Computed values

rhombohedral Nb2O6Pb (R3m)
functional: r2SCAN+rVV10 with the gap of HSE06, with independent particles
Im(ñ) of the film at 248 nm: 0.74
film refractive index at 248 nm: 3.45